Simulation summary

formula	space group	case	theory	remark	result
rhombohedral Rb₂Sn₂O₃	R3̄m	-	r2SCAN	-	magnetic moment 0.00 μB/atom
monoclinic ordered Ta₀.₅Nb₀.₅O₂	C2/m	-	r2SCAN	-	electron-phonon coupling λ with 0.05 electrons per atom in r2SCAN 0.25; logarithmic mean energy of the phonons that couple with 0.05 electrons per atom in r2SCAN 37.0 meV; superconducting temperature by anisotropic theory with 0.05 electrons per atom in r2SCAN 0.0 K; superconducting temperature with 0.05 electrons per atom in r2SCAN 0.0 K
Rb2ZrAs2S6	P-3	-	r2SCAN+rVV10	-	rms displacement at 298 K (Rb, c) 0.132 Å; rms displacement at 298 K (Rb, perpendicular to c) 0.181 Å; rms displacement at 298 K (Zr, c) 0.127 Å; rms displacement at 298 K (Zr, perpendicular to c) 0.098 Å; rms displacement at 298 K (As, c) 0.112 Å; rms displacement at 298 K (As, perpendicular to c) 0.123 Å
orthorhombic Pt₂PdAl (001)	Fmmm	top layer PtPd, then PtAl	r2SCAN	-	work function 4.94 eV
hexagonal Ti₂CBi	P6₃/mmc	-	r2SCAN	-	electrons per atom (filled shells, Ti 3d) 2.9; band centre from the Fermi level (filled shells, Ti 3d) -2.48 eV; electrons per atom (filled shells, C 2p) 3.4; band centre from the Fermi level (filled shells, C 2p) -3.66 eV; electrons per atom (filled shells, Bi 6s) 1.8; band centre from the Fermi level (filled shells, Bi 6s) -11.76 eV
PbFeO(BO3)	Pnma	-	LAK	-	elastic constant C33 129 GPa; elastic constant C44 69.3 GPa; elastic constant C66 44.2 GPa
tetragonal Hf₂Zr₂NbN₅	I4mm	-	HSE06	-	density of states within about 0.2 eV of the Fermi level 0.253 states/eV per atom
Gd3TaO7	Cmcm	-	r2SCAN	the magnetic order is undecided	largest atomic moment 6.88 μB; magnetisation 0.55 T; lead of parallel spins over the best other order -3 meV per magnetic atom
trigonal In₃AlNAs₃	P3m1	-	r2SCAN	-	volume 23.6 Å³/atom
CoB	Cmcm	-	r2SCAN	-	elastic constant (C11) 411 GPa; elastic constant (C12) 200 GPa; elastic constant (C13) 231 GPa; elastic constant (C22) 561 GPa; elastic constant (C23) 201 GPa; elastic constant (C33) 482 GPa
La2Ag	I4/mcm	-	r2SCAN	-	field gradient Vzz (La) -12.4 ×10²¹ V/m²; field gradient's asymmetry (La) 0.30; quadrupole coupling size (La) 61.6 MHz; highest NQR line (La) 13.1 MHz; field gradient Vzz (Ag) -3.84 ×10²¹ V/m²; field gradient's asymmetry (Ag) 0.00
K4LiSn2N3	P1	-	r2SCAN	-	formation energy -0.22 eV/atom
V4FeRu	P4/mmm	-	r2SCAN	-	absorption of a small sphere in water (400 to 700 nm) 8.2 μm²/μm³; absorption of a small sphere in water (700 to 1350 nm) 3.6 μm²/μm³
rhombohedral PdPtTe₃	R3̄m	-	r2SCAN	-	density 9.27 g/cm³; energy above competing phases 15 meV/atom; cohesive energy 3.71 eV/atom; states at Fermi level 0.34 per eV per atom
tetragonal Co₂FeGe	P4/mmm	-	r2SCAN	-	mean Bader basin volume (Co) 11.4 Å³; mean Bader basin volume (Fe) 10.6 Å³; mean Bader basin volume (Ge) 13.3 Å³
cubic Cs₂CuScBr₆	Fm3̄m	-	r2SCAN+rVV10	-	highest NQR line (Br) 72.3 MHz